{"formula": "LaCo2", "sg": "P6/mmm, No. 191", "xc": "r2SCAN meta-GGA", "remark": "doubtful", "cell volume V [Å³]": 59.18, "number of formula units Z": 1, "volume per atom [Å³]": 19.73}